DFT (r2SCAN) predicts that PtCd4 intermetallic in Im-3m, cubic has a unit-cell volume of 241.5 Å³ and a number of atoms in the cell of 10. DFT (r2SCAN) gives manganese vanadium sulfide (MnV2S3) in P63/mcm, hexagonal a unit cell volume (12 atoms) of 194.4 Å³ and a volume per atom of 16.20 Å³. DFT (r2SCAN) predicts that Mg2ZrPd8 in C2/m has a unit cell volume (Z = 2) of 345.0 Å³. DFT (r2SCAN) gives yttrium cobalt germanide (YCo2Ge2) in I4/mmm, tetragonal a cell volume (10 atoms) of 155.2 Å³. PET-OMat-S (machine-learned potential) predicts that Ru5CoNi2 intermetallic in I4/mmm, tetragonal has a unit cell volume (16 atoms) of 204.3 Å³. DFT (r2SCAN) predicts that gold copper aluminum telluride (Au2CuAlTe4) in Fmm2, orthorhombic has a cell volume V of 914.1 Å³ and a number of atoms in the cell of 32. HISS gives HfAg2Zn intermetallic in Fm-3m, cubic a cell volume V of 280.2 Å³ and a number of atoms in the cell of 16. DFT (r2SCAN) predicts that Cu2SiO3 in Pmmn, orthorhombic has a cell volume of 125.8 Å³ and a number of atoms in the cell of 12.